Computed values

We ran DFT (r2SCAN) on rhombohedral RbTlO₂ in R3̄m, No. 166 and found that its net moment per formula unit is 0.00 μB.
We ran HSE06+D3 on orthorhombic gadolinium manganite and found that its net moment per formula unit is 3.0 μB.